Calculated properties

Y2InGaSe6 in P-6m2 was studied in DFT (LDA), where its unit cell volume equals 262.6 Å³ and its number of atoms in the cell equals 10.
Within DFT (r2SCAN), Cs2K2MgIn2As4 in Pccm is found to have a unit-cell volume (Z = 2) of 744.3 Å³ and a volume per atom of 33.83 Å³.
cubic TiNb2Re in No. 225 was studied in DFT (r2SCAN), where its unit cell volume equals 264.8 Å³, its number of formula units Z equals 4 and its volume per atom equals 16.55 Å³.
tetragonal LaCuBN in No. 129 was studied in PET-OMAD-S (machine-learned potential), where its conventional cell volume (Z = 2) equals 106.9 Å³ and its volume per atom equals 13.37 Å³.
orthorhombic CsLu7Se11 in No. 64 was studied in DFT (PBEsol), where its unit cell volume (Z = 8) equals 4218 Å³.
hexagonal Sc5Ge3 in No. 193 was studied in r²SCAN+D4, where its unit-cell volume (Z = 2) equals 318.9 Å³.
Lu4CO3 in Cmmm was studied in DFT (PBEsol), where its unit cell volume (Z = 2) equals 208.7 Å³ and its volume per atom equals 13.05 Å³.
Within WC, B2 MnPd in No. 221 is found to have a volume of the conventional unit cell (2 atoms) of 28.79 Å³.
Within DFT (r2SCAN), monoclinic Ag2Au in No. 8 is found to have a volume of the unit cell of 208.7 Å³ and a number of atoms in the cell of 12.
hexagonal Ag2Sn3 in No. 194 was studied in PET-OMAD-S (machine-learned potential), where its unit cell volume equals 236.6 Å³ and its number of atoms in the cell equals 10.
cubic HfIn in No. 221 was studied in vdW-DF-cx, where its unit cell volume (Z = 1) equals 42.77 Å³.
tetragonal divanadium nitride in No. 136 was studied in GFN1-xTB (tight binding), where its conventional cell volume equals 62.54 Å³ and its number of formula units Z equals 2.